Simulation summary

- Sr4Th8Sn3Bi4Sb5 [P3m1]: r2SCAN+rVV10 net magnetization 0.0 μB/atom
- PdO2F2 [P-1]: LDA (remark: doubtful: it relaxed to a cell whose proportions differ from the given one's by over 8%) min. optical phonon freq. at Γ (imag. as negative) 133.2 cm-1